| crystal | symmetry | system | method | remark | result |
|---|---|---|---|---|---|
| orthorhombic Sr3Mo2N6 | Imm2 | - | r2SCAN + spin-orbit coupling | The undoped crystal's own electrons and holes change the coefficient by 10 μV/K or more up to 10¹⁸ per cm³ at 900 K, and the second set's often at heavier doping and lower temperature too. Those values hang on the gap, and on giving electrons and holes the same relaxation time. r2SCAN usually makes a gap too narrow. HSE06 gives these bands a gap of 2.00 eV | intrinsic thermopower at 900 K -458 uV/K |
| monoclinic K3Np2HfS6 | C2/m | - | r2SCAN+rVV10 | - | zz component of the Hf electric-field-gradient tensor in its principal axis system -2.82 ×10²¹ V/m²; Hf quadrupolar asymmetry parameter η_Q 0.18; size of the Hf NMR quadrupolar coupling C_Q 230 MHz; highest pure quadrupole resonance frequency of hafnium 49.1 MHz |
| orthorhombic Sb2S5 (diantimony pentasulfide) | Fdd2 | - | DFT-HSE06 | doubtful: it includes the strain energy of another functional's geometry | formation enthalpy -0.11 eV per atom |
| Ba2ScInS5 | Cmc21 | at 300 K | r2SCAN+rVV10 | - | κ-weighted median phonon group velocity for transport along the most conductive direction 1.7 km/s; median τ of heat-carrying phonons along the κ_max direction 9.4 ps |
| tetragonal ScZr2Ni | P4mm | - | DFT-r2SCAN | metallic, and in good metals electrons carry most of the heat | K/G 2.42; speed of sound (longitudinal) 4.77 km/s; speed of sound (transverse waves) 2.46 km/s; average speed of sound 2.76 km/s; Debye temperature 303 K; minimum lattice thermal conductivity κ_min 0.74 W m-1 K-1 |
| TiTaO4 | - | (010)-oriented film, about 11 Å thick (on the ordered crystal's own axes), with S for the outermost O | PBEsol+DMFT | - | calculated energy band gap 0.32 eV |
| cubic KAg3F4 | Pm-3n | - | DFT-r2SCAN | - | calculated energy band gap 0.57 eV |
| Sn2O(SO4) | P-421c | Li on Sn's site, site 8e at 0.02 0.29 0.76 | r2SCAN with HSE06 band edges | - | ZPL (e⁻ capture at q = 0) 3.28 eV; structural relaxation energy after a defect of charge 0 captures an electron 1.28 eV; average phonon energy ⟨ħω⟩ for electron trapping at a defect of charge 0 58 meV; classical activation energy for non-radiative electron capture by a centre of charge 0 0.78 eV; emission peak energy for radiative electron capture in charge state 0 2.00 eV; spectral width of the emission at room temperature (e⁻ capture, initial q = 0) 0.71 eV |